Formula; Symmetry; Functional; Remark; Result
O3-NiO2; -; r2SCAN+U + spin-orbit coupling; The undoped crystal's own electrons and holes change the coefficient by 10 μV/K or more up to 10¹⁸ per cm³ at 900 K, and the second set's often at heavier doping and lower temperature too. Those values hang on the gap, and on giving electrons and holes the same relaxation time. HSE06 gives these bands a gap of 2.56 eV; "a-axis electrical conductivity per relaxation time σ/τ of the undoped material at 900 K 0.0026 ×10¹⁸ per Ω m s; intrinsic c-axis conductivity normalised by the relaxation time τ at 900 K 0.0015 ×10¹⁸ per Ω m s"
SnMn3Ta2; P63/mmc; r2SCAN + spin-orbit coupling; -; "orbital contribution to the Ta magnetic moment with spins oriented along the c axis -0.012 μB; orbital contribution to the Mn magnetic moment with spins oriented along the c axis -0.003 μB"
LaSc2O2N; P-3m1; DFT (r2SCAN); -; "visible light transmittance of a 10 nm film 72 %; spectral width of the hyperbolic regime 0.00 eV; mean imaginary part of the interband dielectric function from 800 to 2500 nm 30"
AgZnGaTe3; Cm; r2SCAN + spin-orbit coupling; The undoped crystal's own electrons and holes change the coefficient by 10 μV/K or more up to 10¹⁸ per cm³ at 600 K and up to 10¹⁹ at 900 K, and the second set's often at heavier doping and lower temperature too. Those values, of which some even have their sign reversed, hang on the gap, and on giving electrons and holes the same relaxation time. r2SCAN usually makes a gap too narrow. HSE06 gives these bands a gap of 0.83 eV; "σ/τ (undoped, best-conducting axis, 300 K) 0.00036 ×10¹⁸ per Ω m s; σ/τ (undoped, best-conducting axis, 600 K) 0.088 ×10¹⁸ per Ω m s; σ/τ (undoped, best-conducting axis, 900 K) 0.80 ×10¹⁸ per Ω m s; σ/τ (no doping, second principal direction, T = 300 K) 0.00019 ×10¹⁸ per Ω m s; σ/τ (no doping, second principal direction, T = 600 K) 0.038 ×10¹⁸ per Ω m s; σ/τ (no doping, second principal direction, T = 900 K) 0.29 ×10¹⁸ per Ω m s"
Cd2Th; P6/mmm; DFT (r2SCAN); -; "L* 88; CIELAB a* -5; CIELAB yellow-blue coordinate b* 8; C* 10"
Ga3IrNi2Ti3; P-62m; DFT (r2SCAN); -; "average QTAIM atomic volume of Ti 10.3 Å3; average QTAIM atomic volume of Ni 16.1 Å3; average QTAIM atomic volume of Ir 20.3 Å3; average QTAIM atomic volume of Ga 14.6 Å3"
In2Y5Ge2; Cmce; DFT (r2SCAN); -; "L* 73; CIELAB a* 0.00; CIELAB yellow-blue coordinate b* 4; C* 4"
GaY3O; Pm-3m; MACE-MPA-0 (machine-learned potential); -; "aggregate compressional wave velocity V_P 4.996 km/s; v_t (polycrystal) 2.819 km/s; Debye temperature from elastic constants 338.7 K"
luzonite-type In0.25Ga0.75N; -; DFT (r2SCAN); -; "frequency of the strongest Raman-active phonon 516 cm^-1; area % of the strongest Raman peak 44; Raman efficiency dS/dΩ of the most intense line 210 ×10⁻⁹ per cm per sr; Raman scattering efficiency dS/dΩ summed over all modes 470 ×10⁻⁹ per cm per sr; average electronic permittivity ε_el 6.15"
Ni2Mn3NbP6O24; P1; r2SCAN+U; -; "3p orbital population per P atom (occupied states) 1.0; phosphorus 3p band centre (filled states only, valence band top at zero) -6.18 eV; 2p orbital population per O atom (occupied states) 5.0; oxygen 2p band centre (filled states only, valence band top at zero) -4.03 eV"
YScO2S; P4mm; DFT (r2SCAN); signs depend on the cell's orientation; "second-harmonic generation coefficient d33 17.5 pm/V; second-harmonic generation coefficient d31 -6.30 pm/V"
rhombohedral double perovskite BiBa2SbO6; -; DFT (r2SCAN); -; heat of formation -2.24 eV per atom